First-principles data

RbRe3As2 (C2/m) | DFT-r2SCAN | unit-cell volume: 507.4 Å³ | number of atoms in the cell: 24 | volume per atom: 21.14 Å³